Nb5Se4 [I4/m]
functional: r²SCAN
unit cell volume (18 atoms): 341.2 Å³

Y4TeSe3 [P63/mmc]
functional: r2SCAN+rVV10
unit cell volume (16 atoms): 398.6 Å³

yttrium gallium bromide (YGaBr6) [No. 225]
functional: HSE06
unit cell volume: 1197 Å³
number of atoms in the cell: 32

Mg-Ag-Au compound MgAg3Au2 [No. 155]
functional: r²SCAN
unit cell volume (hexagonal axes): 312.8 Å³
number of formula units Z: 3

elemental rubidium (Rb) [No. 139]
functional: rev-vdW-DF2
unit cell volume (2 atoms): 171.3 Å³
volume per atom: 85.65 Å³

lead cadmium sulfide (Pb2CdS3) [No. 139]
functional: MACE-MPA-0 (machine-learned potential)
unit cell volume (Z = 2): 306.2 Å³
volume per atom: 25.52 Å³

westerveldite (iron monoarsenide)
functional: PBEsol
unit cell volume: 103.3 Å³
number of formula units Z: 4

Y-Ni-Cu compound YNi4Cu [No. 216]
functional: r²SCAN
unit cell volume (24 atoms): 315.1 Å³